[DFT-r2SCAN] Ba2LaCu2TlO7 in Pmm2: volume of the unit cell = 194.2 Å³, number of atoms in the cell = 13